Simulation summary

We ran r2SCAN with HSE06's shift on a-Ge39As26Te35 (at.%) (remark: a learned potential made the glass; this method failed a lab check: Tauc gap, between like materials) and found that its computed Tauc-plot optical bandgap is 0.459 eV. When a-(SiO2)0.743(ZrO2)0.209(B2O3)0.047 is calculated with r2SCAN with HSE06's shift (remark: a learned potential made the glass), the computed Tauc-plot optical bandgap is 6.070 eV and the refractive index n at λ = 633 nm is 1.571.